Simulation summary

formula  space group  method  remark  total spin moment [μB/formula unit]
CoBr₂  Pna2₁, No. 33  r2SCAN+rVV10  -  0.00
Eu₂Ag₂Al  Immm, No. 71  hybrid DFT (HSE06)  another spin order may be lower  14.39
Rb2MgSnSe2S2  P-421m  r2SCAN+rVV10  -  0.00
Nd₂InTl  P4/mmm, No. 123  DFT-PBEsol  another spin order may be lower  7.83
MoO2  Pnma  r2SCAN+U  -  2.00
Ta2NbC3  Cmcm  DFT (r2SCAN)  -  0.00
DyRhGe₂  Immm, No. 71  DFT (r2SCAN)  4f moments left out  0.00
Ra₃VO₅  I4/mcm, No. 140  r2SCAN+U  -  0.00